| Compound | Space group | System | Theory | Remark | Result |
|---|---|---|---|---|---|
| Ba$_3$Sr$_6$Zn | P$\bar{3}$m1 | - | r2SCAN | - | shear modulus 5.9 GPa; E-modulus 15.1 GPa; Poisson's ratio 0.27; crystal density 2.95 g cm⁻³; K 11.0 GPa; universal anisotropic index 3.4 |
| Sr2La3PaN6 | C2/m | - | r2SCAN | - | d$_{NN}$(Pa–N) 2.35 Å; d$_{NN}$(La–N) 2.49 Å; d$_{NN}$(Sr–N) 2.74 Å |
| Mn$_2$Pd$_3$ | I4/mmm | parallel (FM) spin order | WC | - | net magnetization 1.78 μB/atom |
| KNa$_3$Np$_2$S$_6$ | C2/m | - | r2SCAN shifted to the HSE06 gap | - | computed absorption edge offset above E$_g$ 0.11 eV; photon energy at which the direct absorption coefficient reaches 10 μm⁻¹ 3.42 eV; direct optical absorption coefficient α at λ = 589 nm 0.00 per μm; theoretical maximum power conversion efficiency of a 0.5 μm thick solar cell from direct absorption 15.3 % |
| zinc blende CdTe | F$\bar{4}$3m | defect pair of an Ag atom occupying a Cd lattice site and an As atom occupying a Te lattice site (Ag$_{Cd}$–As$_{Te}$) | HSE06 | - | binding energy E$_b$ (energy cost of separating the pair) for (Ag$_{Cd}$-As$_{Te}$)$^{-1}$ formed from Ag$_{Cd}^{0}$ + As$_{Te}^{-1}$ 0.27 eV; binding energy E$_b$ (energy cost of separating the pair) for (Ag$_{Cd}$-As$_{Te}$)$^{-2}$ formed from Ag$_{Cd}^{-1}$ + As$_{Te}^{-1}$ -0.56 eV |
| CdFeCl$_4$ | I$\bar{4}$ | - | r2SCAN+U+rVV10 | - | d$_{NN}$(Fe–Cl) 2.32 Å; d$_{NN}$(Cd–Cl) 2.48 Å |
| Sc$_2$Pt$_2$Zn | P4/mbm | - | r2SCAN | - | small-sphere absorption in water over the 400–700 nm range 19 μm²/μm³; small-sphere absorption in water over the 700–1350 nm range 5.4 μm²/μm³ |
| Mg$_6$ZnO$_7$ | I4/mmm | - | HSE06+BSE | - | E$_b$ (lowest direct exciton) 0.515 eV; lowest optically allowed excitonic transition energy 5.173 eV; real part of the complex refractive index at 589 nm with excitonic effects 1.843 |
| MgFeGaO$_4$ | P4$_1$22 | (110) facet | r2SCAN+U | - | surface ionization potential 5.28 eV |
| La3Ir2Si2 | Cmcm | - | r2SCAN | metallic, and in good metals electrons carry most of the heat | Pugh's ductility index (B/G) 2.47; v$_l$ 4.06 km s⁻¹; shear wave velocity 2.08 km s⁻¹; Debye velocity 2.33 km s⁻¹; Debye temperature 246 K; κ$_{ph}$,min 0.58 W m-1 K-1 |
| InGa$_3$P$_2$Sb$_2$ | Cmm2 | uniaxially strained by +1.5% along [100] | r2SCAN | - | maximum distance from Sb to its first-shell neighbors 2.746 Å; mean transverse strain ε$_{trans}$ -0.350 % |
| Fe$_3$PtO | Pm$\bar{3}$m | - | r2SCAN | - | average volume per atom 12.2 Å³/atom |
| Mg$_2$SBr$_2$ | P$\bar{3}$m1 | - | r2SCAN+rVV10 | - | E$_{hull}$ 8 meV atom⁻¹; cohesive energy E$_c$ 3.63 eV per atom; crystal density 3.52 g cm⁻³ |
| SnSbAs | Imm2 | - | r2SCAN+rVV10 | - | d$_{NN}$(Sn–As) 2.71 Å; d$_{NN}$(Sb–Sb) 2.86 Å |
| CeTi$_4$N$_6$ | Cmcm | - | r2SCAN | - | K$_0$ 243 GPa |
| Sn2Se3S | P-1 | (10-1) surface, ending in 2 Se (out of Sn2Se3) over Sn2Se (out of Sn2Se3) and S, from the bulk band edges | r2SCAN+rVV10 | - | surface EA 5.94 eV |
| C12H12CoN10O2 | Aea2 | - | r2SCAN+rVV10 shifted to the HSE06 gap | - | static index of refraction (electronic only) 1.72; high-frequency dielectric constant ε$_∞$ 2.96; n(589 nm) 1.75; optical birefringence (λ → ∞) 0.262; optical birefringence at 589 nm 0.288; ν$_d$ 34 |
| hcp Lu | - | uniaxially strained by -1.5% along [11$\bar{2}$0] | r2SCAN+rVV10 | - | near-Fermi-level density of states (DOS, window half-width ≈ 0.2 eV) 1.649 states/eV per atom; mean carrier speed at the Fermi energy 3.037 10⁵ m/s |
| Rh$_3$CuNi$_4$ | P4/mmm | - | r2SCAN+SOC | - | net magnetization 0.73 μB/atom |
| MgP | I4/mmm | - | r2SCAN | - | lowest optical-branch frequency at the BZ center (negative for an imaginary mode) 104.0 1/cm |
| AlB2-type ScB$_2$ | - | +1.6% (0001) biaxial strain | r2SCAN | - | lowest optical-branch frequency at the BZ center (negative for an imaginary mode) 404.2 1/cm |
| Hf$_9$In$_2$Ga | P4/mmm | - | r2SCAN | - | ε$_1$ at 633 nm -9.0; Im(ε) at 633 nm 26 |
| La2Ni8P | Amm2 | - | r2SCAN | - | d ln M/d ln V 4.59; K 141 GPa |
| CrTi(PO4)2 | P1 | - | r2SCAN+U shifted to the HSE06 gap | - | computed absorption edge offset above E$_g$ 0.01 eV; photon energy at which the direct absorption coefficient reaches 10 μm⁻¹ 1.63 eV; direct optical absorption coefficient α at λ = 589 nm 0.79 per μm; theoretical maximum power conversion efficiency of a 0.5 μm thick solar cell from direct absorption 21.6 % |